CeRu2CP (Cmcm), +0.75% biaxial strain in the (001) plane / DFT-r2SCAN / maximum distance from Ce to its first-shell neighbors 2.673 Å / strain perpendicular to the (001) plane -0.624 %